compound & space group & method & real dielectric function ε1(633 nm) & ε″(633 nm) \\
\hline
LaPdGa3 & I4mm & DFT-r2SCAN & -7.0 & 19 \\
YbRh2Ge2 & I4/mmm & DFT-r2SCAN & 0.29 & 17 \\